{"formula": "orthorhombic Zr2RuPt5", "sg": "Pbam", "xc": "r²SCAN", "E_form [eV per atom]": -0.99}
{"formula": "tetragonal Zr2NbGa2", "sg": "P4/mbm", "xc": "r²SCAN", "bulk modulus B_0 [GPa]": 127}